Simulation summary

With r2SCAN+rVV10, we obtain for LaGa2I5 (P21/m) a unit-cell volume of 600.3 Å³, a number of formula units Z of 2 and a volume per atom of 37.52 Å³.

With DFT-LDA, we obtain for CTe2 (Ibam) a unit-cell volume (Z = 4) of 340.5 Å³.

With r2SCAN meta-GGA, we obtain for Pd4B (R-3m) a unit-cell volume (hexagonal axes, 30 atoms) of 415.2 Å³.

Calculations on Sn2CSi (P-4m2) with TPSS yield a unit-cell volume (4 atoms) of 86.99 Å³.

Calculations on TaTi2Sn2Se10 (C2/m) with rVV10 yield a unit-cell volume of 743.5 Å³ and a number of formula units Z of 2.

With HSE06 hybrid DFT, we obtain for Nb4Au (I4/m) a unit-cell volume (Z = 2) of 177.8 Å³.

Calculations on TaMo3Rh2Co2 (Fmm2) with r2SCAN meta-GGA yield a unit-cell volume of 445.1 Å³ and a number of atoms in the cell of 32.

Calculations on ZrIr2Ga (I4/mmm) with HSE06 hybrid DFT yield a unit-cell volume of 125.4 Å³ and a number of atoms in the cell of 8.

With DFT (PBEsol), we obtain for LiMgFe4O8 (F-43m) (remark: not the ground state; doubtful: the run may have ended in a false, metastable or unconverged electronic or spin state) a unit-cell volume (Z = 4) of 568.1 Å³ and a volume per atom of 10.15 Å³.

Calculations on GaAl5P6 (Cm) with GFN1-xTB (tight binding) yield a unit-cell volume of 518.5 Å³ and a number of formula units Z of 2.

With r2SCAN meta-GGA, we obtain for SrCu2Sn2 (C2/m) a unit-cell volume (Z = 2) of 223.3 Å³ and a volume per atom of 22.33 Å³.

Calculations on Al3O4(OH) (Cc) with r2SCAN meta-GGA yield a unit-cell volume of 288.0 Å³ and a number of atoms in the cell of 36.

With HSE06 hybrid DFT, we obtain for CrCo (P4/mmm) a unit-cell volume of 20.66 Å³ and a number of formula units Z of 1.

Calculations on Na2Zn3(SeO3)4 (C2/c) with HSE06+D3 yield a unit-cell volume of 1155 Å³, a number of formula units Z of 4 and a volume per atom of 13.75 Å³.

Calculations on NaInGeS4 (I-4) with WC yield a unit-cell volume (Z = 2) of 367.8 Å³.

Calculations on Nb3AlN2 (P63/mmc) with r2SCAN+rVV10 yield a unit-cell volume of 156.7 Å³ and a number of atoms in the cell of 12.

With HSE06 hybrid DFT, we obtain for Cs2SnBr3ClI2 (Fmm2) a unit-cell volume of 1474 Å³ and a number of formula units Z of 4.

With r2SCAN meta-GGA, we obtain for MgPbSnTe3 (P3m1) a unit-cell volume of 187.6 Å³ and a number of atoms in the cell of 6.

Calculations on PbTiO3 (R3m) with SevenNet-l3i5 (machine-learned potential) yield a unit-cell volume (hexagonal axes) of 194.8 Å³ and a number of formula units Z of 3.

Calculations on Al3GaN2P2 (Cmm2) with HSE06 hybrid DFT yield a unit-cell volume (16 atoms) of 239.0 Å³.

With r2SCAN meta-GGA, we obtain for Na2LaYTe4 (P2/m) a unit-cell volume of 266.9 Å³ and a number of atoms in the cell of 8.

Calculations on Ca8As4BrClI2 (P2/m) with PET-OMat-S (machine-learned potential) yield a unit-cell volume of 476.7 Å³ and a number of formula units Z of 1.

Calculations on Li2BaGe (Pmmn) with r2SCAN meta-GGA yield a unit-cell volume (8 atoms) of 200.7 Å³ and a volume per atom of 25.09 Å³.

With CHGNet 0.3.0+D3(BJ) (machine-learned potential), we obtain for low quartz (SiO2) a unit-cell volume (Z = 3) of 114.3 Å³.

Calculations on Sc5TiW2Zn4 (I4mm) with HSE06 hybrid DFT yield a unit-cell volume (24 atoms) of 441.9 Å³ and a volume per atom of 18.41 Å³.

Calculations on NbWMoS6 (P3m1) with rVV10 yield a unit-cell volume (Z = 1) of 169.9 Å³.

With SevenNet-l3i5 (machine-learned potential), we obtain for Rb5NaO2Te (P4/mmm) a unit-cell volume (Z = 1) of 326.8 Å³ and a volume per atom of 36.31 Å³.

Calculations on ScBa2TaO6 (Pmm2) with DFT (PBEsol) yield a unit-cell volume (10 atoms) of 138.2 Å³.

Calculations on TaW (Cmmm) with HSE06 hybrid DFT yield a unit-cell volume (Z = 2) of 67.01 Å³.

With r2SCAN meta-GGA, we obtain for La2P3N7 (P-421m) a unit-cell volume of 300.2 Å³, a number of formula units Z of 2 and a volume per atom of 12.51 Å³.

With SevenNet-l3i5 (machine-learned potential), we obtain for PbHgSe2 (P3m1) a unit-cell volume (Z = 2) of 283.3 Å³.

With r2SCAN meta-GGA, we obtain for Li3SnP2 (P-3m1) a unit-cell volume (Z = 1) of 96.72 Å³ and a volume per atom of 16.12 Å³.